Computed values

Compound  Space group  Functional  Remark  Result
iron(II) molybdate (FeMoO4)  Cmcm, no. 63  PET-OMat-S (machine-learned potential)  -  unit cell volume (24 atoms) 344.7 Å³
InGa2B3N6  P3m1  PET-MAD-S 1.6 (machine-learned potential)  -  cell volume V 110.6 Å³; number of formula units Z 1
La3MgO  Pm-3m, no. 221  SG4  -  conventional cell volume 128.4 Å³; number of atoms in the cell 5
titanium dioxide-II  -  DFT (PBEsol)  -  cell volume 121.7 Å³; number of atoms in the cell 12
matlockite-type lead fluorobromide  -  revPBE+D3  -  volume of the unit cell (Z = 2) 134.1 Å³
hexagonal FeInO3  -  HSEsol  -  cell volume 114.5 Å³; number of atoms in the cell 10
AsGa6N3P2  Pm, no. 6  SevenNet-0 (machine-learned potential)  -  volume of the conventional unit cell (12 atoms) 202.0 Å³
FeIn4MnO8  F-43m, no. 216  MACE-MPA-0 (machine-learned potential)  not the ground state  unit-cell volume (Z = 4) 769.9 Å³